Calculated properties

Compound; Space group; System; Theory; Remark; Result
LaHO; P4/nmm; at 300 K; DFT (r2SCAN); -; "frequency below which heat is carried in 100 nm grains (50%) 73 cm-1; frequency below which heat is carried in 100 nm grains (90%) 137 cm-1"
NiRhCu4; P4/mmm, No. 123; -; DFT (r2SCAN); -; "mean Bader charge (Ni) -0.05 e; mean Bader charge (Rh) -0.20 e; mean Bader charge (Cu) 0.06 e"
monoclinic zirconium(IV) oxide; -; Ca_Zr–Ga_Zr; hybrid DFT (HSE06); "a level of Ca_Zr–Ga_Zr may be missing; shallow levels aren't counted"; lowest stable charge -3 e
(100)-oriented Ba2CdSb2 surface; Cmc21, No. 36; 9.7 Å film; DFT (LDA); -; computed smallest direct gap 0.527 eV